Computed values

DFT-PBEsol predicts that AgCdZrHf (space group P4mm, #99) has a volume of 20.1 Å³/atom.

EAM (force field) gives Ti2CuNi3Al2 (space group P-4m2) a volume of 14.0 Å³/atom.

r2SCAN+rVV10 gives Fr2KBr3 (space group P-3m1) a volume of 44.4 Å³/atom.

DFT-r2SCAN gives UKS₃ (space group I4/mcm, #140) a volume of 27.2 Å³/atom.